| formula | symmetry | method | result |
|---|---|---|---|
| V₄Cr₂Ga | R3̄m, rhombohedral | r2SCAN with spin–orbit coupling | anisotropy constant K 0.27 MJ/m³; magnetic anisotropy ΔE 0.027 meV per magnetic atom |
| Co₃Al | Cmcm, orthorhombic | r2SCAN with spin–orbit coupling | anisotropy constant K 0.24 MJ/m³; magnetic anisotropy ΔE 0.023 meV per magnetic atom; anisotropy field 0.48 T; magnetic hardness parameter κ 0.44; theoretical maximum energy product 299 kJ/m³; net spin magnetization 1.26 T |
| LaMnNiSi₂ | I4̄m2, tetragonal | r2SCAN with spin–orbit coupling | anisotropy constant K -0.59 MJ/m³; magnetic anisotropy ΔE -0.32 meV per magnetic atom; net spin magnetization 0.54 T |
| MnRhIr6 | P4/mmm | r2SCAN with spin–orbit coupling | anisotropy constant K -7.38 MJ/m³; magnetic anisotropy ΔE -5.2 meV per magnetic atom |
| Mn₂Pt₅Cu | I4/mmm, tetragonal | r2SCAN with spin–orbit coupling | anisotropy constant K 2.54 MJ/m³; magnetic anisotropy ΔE 0.92 meV per magnetic atom; anisotropy field 7.4 T; magnetic hardness parameter κ 2.07; theoretical maximum energy product 149 kJ/m³; net spin magnetization 0.86 T |
| TiFeRh₄Zn₂ | P4/mmm, tetragonal | r2SCAN with spin–orbit coupling | anisotropy constant K -0.51 MJ/m³; magnetic anisotropy ΔE -0.34 meV per magnetic atom; net spin magnetization 0.47 T |
| Y₂MnO₂Se₂ | P4̄m2, tetragonal | r2SCAN with spin–orbit coupling | anisotropy constant K -0.13 MJ/m³; magnetic anisotropy ΔE -0.11 meV per magnetic atom |
| C9H8MnO8 | P-1 | r2SCAN with spin–orbit coupling | anisotropy constant K 0.0098 MJ/m³; magnetic anisotropy ΔE 0.014 meV per magnetic atom |